DFT results

Within r2SCAN+rVV10, orthorhombic Cl₇Cs₃Cu₂ (Ccce, #68) is found to have a VB1–VB2 splitting in the spin channel of the VBM of 0.44 eV.
Free holes in cubic O₄Pd₃Tl (Fm3̄m, #225) was studied in r2SCAN + spin-orbit coupling (remark: The undoped crystal's own electrons and holes change the coefficient by 10 μV/K or more up to 10¹⁸ per cm³ at 900 K, and the second set's often at heavier doping and lower temperature too. Those values hang on the gap, and on giving electrons and holes the same relaxation time. r2SCAN usually makes a gap too narrow. HSE06 gives these bands a gap of 1.96 eV), where its Seebeck coefficient at 600 K and a carrier concentration of 1e+18 cm⁻³ equals 704 μV/K, its Seebeck coefficient at 600 K and a carrier concentration of 1e+19 cm⁻³ equals 506 μV/K, its Seebeck coefficient at 600 K and a carrier concentration of 1e+20 cm⁻³ equals 310 μV/K and its Seebeck coefficient at 600 K and a carrier concentration of 1e+21 cm⁻³ equals 130 μV/K.